First-principles data

Q: What does PBE give for AgI2 (space group R-3m)?
A: The magnetization M is 0.00 μB/atom.

Task: estimate the r²SCAN+rVV10 result for SrSnGeSe4 (space group Cc).
Answer: magnetization M 0.00 μB/atom

Q: What does r²SCAN+rVV10 give for Sb3S4Cl (space group C2/m)?
A: The magnetization M is 0.00 μB/atom.

Q: What does r²SCAN+rVV10 give for Rb2LiAgPo2 (space group P-4m2)?
A: The magnetization M is 0.00 μB/atom.

Q: What does r2SCAN give for LiBa2NpO6 (space group Fm-3m)?
A: The magnetization M is 0.00 μB/atom.

Q: What does r²SCAN+rVV10 give for ThCBr (space group C2/m)?
A: The magnetization M is 0.00 μB/atom.

Q: What does r2SCAN give for AlTiO3I (space group R-3)?
A: The magnetization M is 0.00 μB/atom.

Task: estimate the r2SCAN result for IrCuSi (space group Pnma).
Answer: magnetization M 0.00 μB/atom

Q: What does r2SCAN give for Rb2Au3 (space group Immm)?
A: The magnetization M is 0.00 μB/atom.

Q: What does r2SCAN give for Y2InAs (space group I4_1/amd)?
A: The magnetization M is 0.00 μB/atom.

Task: estimate the r²SCAN+rVV10 result for BiTe2O5Cl (space group P4/mmm).
Answer: magnetization M 0.00 μB/atom

Task: estimate the PBE result for Ti4Ir3Al (space group Im-3m).
Answer: magnetization M 0.00 μB/atom

Task: estimate the r2SCAN result for NaBeH3 (space group Pm-3m).
Answer: magnetization M 0.00 μB/atom

Q: What does r2SCAN give for LiPr2IrO6 (space group P2_1/c) (remark: 4f moments left out; the magnetic order is undecided)?
A: The magnetization M is 0.20 μB/atom.

Task: estimate the r²SCAN+U result for Rb2FeF6 (space group C2/m) (remark: the magnetic order is undecided).
Answer: magnetization M 0.44 μB/atom

Q: What does r2SCAN give for YAcSe3 (space group Pnma)?
A: The magnetization M is 0.00 μB/atom.